DFT results

* cobalt(II,III) sulfide (Fd-3m, cubic): r²SCAN conventional cell volume 842.8 Å³, number of formula units Z 8
* MgCdSn2O6 (R3, rhombohedral): SevenNet-l3i5+D3(BJ) (machine-learned potential) cell volume V (hexagonal axes) 369.3 Å³, number of formula units Z 3
* Al (Fm-3m): GGA-PBEsol conventional cell volume (4 atoms) 64.62 Å³
* Li3Sn (Fm-3m): LDA conventional cell volume (Z = 4) 263.7 Å³
* Ta2Nb2CN (P-3m1): r²SCAN unit cell volume 82.36 Å³, number of atoms in the cell 6
* In2GaN3 (Imm2, orthorhombic): GFN1-xTB (tight binding) cell volume (Z = 2) 187.7 Å³
* Ti4NiCu (P4/mmm, tetragonal): r²SCAN unit cell volume (Z = 1) 89.10 Å³
* K2NiF4-type Sr2VO4: GGA-PBEsol conventional cell volume (14 atoms) 179.3 Å³
* magnesium germanium nitride (R-3m, rhombohedral): GGA-PBEsol conventional cell volume (hexagonal axes) 113.7 Å³, number of formula units Z 3
* divanadium trioxide (Pbcn, orthorhombic): r2SCAN+U unit cell volume (Z = 4) 196.8 Å³
* ZrSiO4 (F-43m): r²SCAN volume of the conventional unit cell 560.7 Å³, number of atoms in the cell 24, volume per atom 23.36 Å³
* alpha-B2O3 (P3121): r²SCAN unit cell volume (Z = 3) 137.1 Å³
* Cs2ThI6 (Fm-3m, cubic): GGA-PBEsol unit cell volume (Z = 4) 1682 Å³, volume per atom 46.72 Å³
* Y4Bi8Ta3NbO28 (P2/m, monoclinic): r2SCANh cell volume (44 atoms) 615.6 Å³, volume per atom 13.99 Å³
* MgCd2Hg3S6 (P3m1, trigonal): SevenNet-l3i5 (machine-learned potential) volume of the conventional unit cell (12 atoms) 313.7 Å³
* Ru8SiGe3 (Pm, monoclinic): BEEF-vdW unit cell volume (12 atoms) 167.6 Å³